DFT results

We ran PBEsol on HSE06 bands on electrons in 1T-ZrS2 (P-3m1) and found that its carrier drift mobility in the a direction at 300 K is 38 cm² V⁻¹ s⁻¹ and its c-axis drift mobility (300 K) is 13 cm² V⁻¹ s⁻¹.

When p-type carriers in 2H-Se2W is calculated with PBEsol on HSE06 bands with spin–orbit coupling, the carrier drift mobility in the a direction at 300 K is 470 cm² V⁻¹ s⁻¹ and the c-axis drift mobility (300 K) is 210 cm² V⁻¹ s⁻¹.